Q: What does r2SCAN+U give for NiIr2O5 (nickel iridium oxide) [Cm]?
A: The unit cell volume is 1650 Å³ and the number of atoms in the cell is 160.

Task: estimate the PET-OMAD-S (machine-learned potential) result for S2TeY2 [I4/mmm].
Answer: unit cell volume (Z = 2) 259.9 Å³ and volume per atom 25.99 Å³

Q: What does GGA-PBE give for the Y-Ni-Ga compound Y5Ni5Ga [Cmcm]?
A: The unit cell volume (44 atoms) is 859.8 Å³.

Task: estimate the SevenNet-l3i5 (machine-learned potential) result for alpha-quartz BeF2.
Answer: unit cell volume 103.9 Å³ and number of formula units Z 3

Q: What does r²SCAN give for HfZrO4 (hafnium zirconium oxide) [I-4m2]?
A: The unit cell volume (12 atoms) is 170.2 Å³.

Q: What does GGA-PBEsol give for SnPtSe4 (tin platinum selenide) [Imma]?
A: The unit cell volume is 600.5 Å³ and the number of formula units Z is 4.

Task: estimate the BEEF-vdW result for RhSn [R-3m].
Answer: unit cell volume (hexagonal axes) 111.4 Å³, number of formula units Z 3 and volume per atom 18.56 Å³

Task: estimate the r²SCAN result for Bi2OS2 [P4/nmm].
Answer: unit cell volume 220.5 Å³ and number of formula units Z 2

Q: What does MACE-MPA-0 (machine-learned potential) give for Co2MnWP2 (cobalt manganese tungsten phosphide) [Pmn21]?
A: The unit cell volume is 139.0 Å³ and the number of formula units Z is 2.

Q: What does r²SCAN give for Li5Ag4AuSc6In4O20 [C2/m]?
A: The unit cell volume (80 atoms) is 981.6 Å³ and the volume per atom is 12.27 Å³.

Task: estimate the r2SCAN+rVV10 result for CoHf2Se6 (cobalt hafnium selenide) [R-3m].
Answer: unit cell volume (hexagonal axes) 603.2 Å³ and number of formula units Z 3

Q: What does r2SCAN+rVV10 give for Pm6ZnSe4 [Cmcm]?
A: The unit cell volume is 1197 Å³ and the number of atoms in the cell is 44.

Task: estimate the r²SCAN result for Ta3AlC2 [R3m].
Answer: unit cell volume (hexagonal axes, Z = 3) 238.0 Å³

Task: estimate the r²SCAN result for BaGe4O9 [P-6c2].
Answer: unit cell volume (28 atoms) 397.0 Å³ and volume per atom 14.18 Å³

Q: What does optB88-vdW give for RuAs4 (ruthenium arsenide) [C2221]?
A: The unit cell volume is 400.0 Å³, the number of atoms in the cell is 20 and the volume per atom is 20.00 Å³.

Task: estimate the GGA-PBE result for Ba2IrO8RhSr2 [Amm2] (remark: doubtful).
Answer: unit cell volume 419.1 Å³, number of atoms in the cell 28 and volume per atom 14.97 Å³

Task: estimate the r²SCAN result for Ca2HNaO4Si [P21].
Answer: unit cell volume (18 atoms) 255.6 Å³ and volume per atom 14.20 Å³

Task: estimate the r²SCAN result for Mg2Au8Zn [Immm].
Answer: unit cell volume (22 atoms) 385.7 Å³

Task: estimate the HSE result for Pt3Sn2Se6 (platinum tin selenide) [P3m1].
Answer: unit cell volume (11 atoms) 272.5 Å³

Task: estimate the PBE+D3 result for perovskite F3MgNa [Pnma].
Answer: unit cell volume 228.2 Å³ and number of formula units Z 4

Q: What does r²SCAN give for Mg7MnO8 [P4/mmm]?
A: The unit cell volume is 151.8 Å³ and the number of atoms in the cell is 16.

Task: estimate the vdW-DF3-opt1 result for HfZrSnS6 (hafnium zirconium tin sulfide) [Cm].
Answer: unit cell volume 403.7 Å³ and number of formula units Z 2

Task: estimate the r2SCAN+U result for Ba2MoO5 [P4mm].
Answer: unit cell volume 142.2 Å³ and number of atoms in the cell 8

Task: estimate the r²SCAN result for C2GaMo4Si [P-6m2].
Answer: unit cell volume 104.7 Å³, number of formula units Z 1 and volume per atom 13.09 Å³